Calculated properties

* BiI<sub>5</sub>Sr<sub>4</sub> (space group C2/m, #12): r2SCAN+rVV10 total spin moment per formula unit 0.00 μB
* β-lanthanum scandium borate: HSE06 total spin moment 0.00 μB/formula unit
* alpha-calcium zinc phosphate: HSE06 total magnetic moment per formula unit 0.00 μB
* Cd<sub>3</sub>SSe<sub>2</sub> (space group Cc, #9): r2SCAN+rVV10 magnetic moment per formula unit 0.00 μB
* KNdO<sub>2</sub> (space group R-3m, #166): PBEsol (remark: other calculations of this phase find no net moment) magnetic moment per formula unit 3.0 μB
* nickel niobate (space group P-42<sub>1</sub>m, #113): r²SCAN (remark: another spin order may be lower) net magnetic moment 2.00 μB per formula unit
* AlAs<sub>8</sub>Ga<sub>7</sub> (space group F-43m, #216): HSE06 net magnetisation 0.00 μB per formula unit
* Co<sub>3</sub>Ni<sub>13</sub> (space group Amm2, #38): r²SCAN net magnetisation 15.11 μB per formula unit
* Ta2ReB2 (space group P4/mbm): r²SCAN net magnetic moment 0.00 μB per formula unit
* AgFeMo2O8 (space group C2/c): r2SCAN+rVV10 total magnetic moment 0.00 μB/formula unit
* potassium ditungstate (space group P2<sub>1</sub>/c, #14): r2SCANh magnetic moment 0.00 μB/formula unit
* B<sub>2</sub>GeNb<sub>2</sub> (space group P6<sub>3</sub>/mmc, #194): r²SCAN magnetic moment 0.00 μB per formula unit
* GeHInSr (space group P3m1, #156): r2SCANh net magnetic moment 0.00 μB per formula unit
* Ba<sub>4</sub>LaLi<sub>12</sub> (space group P-6m2, #187): r²SCAN magnetic moment 0.00 μB/formula unit
* AsInSr (space group Pnma, #62): r2SCAN+rVV10 net magnetic moment per f.u. 0.00 μ_B
* HfMn2 (space group P63/mmc): PBEsol (remark: other calculations of this phase find no net moment) magnetic moment 0.67 μB per formula unit